According to DFT (r2SCAN), rhombohedral Li4SSe (space group R-3m) has a unit cell volume (hexagonal axes) of 296.9 Å³ and a number of formula units Z of 3.

At the DFT (PBEsol) level, monoclinic In2GeSnO7 (space group Cm) shows a unit-cell volume of 303.8 Å³ and a number of atoms in the cell of 22.